First-principles data

r²SCAN+U run on CuMnO6W (P42nm, #102) finished: magnetisation μ0M = 0.25 T